DFT results

BaNbS4 in C2/c
functional: r2SCAN+rVV10
average volume per atom: 25.2 Å^3/atom

ordered Mg0.8Hg0.2S in R3m, No. 160, Nd atom occupying a Hg lattice site (Nd_Hg), in the growth that favours it most
functional: r2SCAN with HSE06 band edges
remark: further charges may be stable
defect formation energy E^f for a mid-gap Fermi level: 1.22 eV

HfZrFeRu in F-43m, No. 216
functional: r2SCAN
B0: 171 GPa

CaCoF5 in C2/m
functional: r2SCAN+U shifted to the HSE06 gap
refractive index in the long-wavelength limit: 1.50
ε∞: 2.24
index of refraction at 589 nm: 1.52
long-wavelength Δn: 0.092
optical birefringence at 589 nm: 0.104
Abbe number: 34

ordered K0.5Na0.5PbBr3 in R3, No. 146
functional: r2SCAN shifted to the HSE06 gap with spin–orbit coupling
calculated optical absorption onset relative to Eg: 0.04 eV
direct optical absorption onset E_onset at 10 μm⁻¹: 3.19 eV
linear absorption coefficient (direct transitions, 589 nm): 0.00 per μm
ideal solar conversion efficiency of a 0.5 micron thick PV cell without phonon-assisted absorption: 12.0 %

Rb4NaF6 in R-3c, No. 167
functional: r2SCAN
F magnetic moment: 0.17 μ_B

K2NaGaAs2 in Ibam
functional: r2SCAN with spin–orbit coupling
intrinsic carrier concentration ni at T = 900 K: 2.9e+16 per cm³

AgCr2Te4 in Fd-3m
functional: r2SCAN+rVV10
EFG asymmetry parameter η at the Te site: 0.00

HfTiMoAl in P4mm, No. 99
functional: r2SCAN
real part of the dielectric function at 633 nm: 12
dielectric loss factor ε″ at 633 nm wavelength: 24

LaRh3Sn2 in P6/mmm, No. 191
functional: r2SCAN
Rh–Sn nearest-neighbor distance: 2.64 Å
La–Sn nearest-neighbor distance: 3.38 Å

ordered Hf0.5Zr0.5O2 in Pc, No. 7, defect pair of an Al atom occupying a Zr lattice site and a Ta atom occupying a Hf lattice site (Al_Zr–Ta_Hf), an ordered alloy
functional: PBE0
remark: some electrons of Al_Zr–Ta_Hf(-3) may be the host's own
complex binding energy for Al_Zr′ + Ta_Hf′′ ⇌ (Al_Zr-Ta_Hf)′′′ (> 0 is attractive): -0.01 eV

Sr5OS4 in I4, No. 79, p-type transport
functional: HSE06 with spin–orbit coupling
(S²σ/τ)_max at room temperature subject to abs(S) ≥ 100 μV/K: 10 ×10¹⁰ W/(m K² s)